H3LiO5S in R3, No. 146 by PBEsol → net spin moment 0.00 μB/atom
B2Ir3La in P6/mmm, No. 191 by PBE → calculated band gap Eg 0.00 eV [measured: band gap = 0 eV (CaCu5 type (hP6), a metal, no gap)]